Crystal & Space group & Functional & Result \\
\hline
Li$_{2}$TiN$_{2}$ & Ibca, orthorhombic & r²SCAN & cell volume 862.4 Å³; number of formula units Z 16 \\
CaMg$_{2}$Bi$_{2}$ & P$\bar{3}$m1, trigonal & BLYP & unit-cell volume (Z = 1) 160.0 Å³; volume per atom 32.00 Å³ \\
K$_{9}$Sr$_{2}$Si$_{3}$O$_{12}$(NO$_{3}$) & R3, rhombohedral & r²SCAN & conventional cell volume (hexagonal axes) 1555 Å³; number of formula units Z 3; volume per atom 17.28 Å³ \\
Ta$_{2}$WRu & Fm$\bar{3}$m, cubic & HSE & unit cell volume 258.3 Å³; number of formula units Z 4 \\
CuSb & P$\bar{3}$m1, trigonal & r²SCAN & cell volume V 88.00 Å³; number of atoms in the cell 4 \\
InGaAlAs3 & Imm2 & PET-OMAD-S (machine-learned potential) & volume of the conventional unit cell (Z = 2) 294.4 Å³ \\
Al6AsP3Sb2 & C2 & GGA-PBEsol & volume of the unit cell 565.2 Å³; number of formula units Z 2 \\
Ba$_{2}$NBr & C2/m, monoclinic & PET-OMAD-S (machine-learned potential) & unit-cell volume (8 atoms) 227.7 Å³; volume per atom 28.46 Å³ \\
Ag$_{3}$Cu$_{2}$Al$_{3}$ & P3m1, trigonal & r²SCAN & cell volume V (8 atoms) 122.3 Å³ \\
La2N3 & P-3m1 & LDA & unit cell volume (5 atoms) 80.89 Å³ \\
CdAg$_{2}$Sn & Fm$\bar{3}$m, cubic & GGA-PBEsol & unit cell volume 315.6 Å³; number of formula units Z 4 \\
LiZnGaO3 & Cmc21 & HSE & unit-cell volume 266.4 Å³; number of formula units Z 4 \\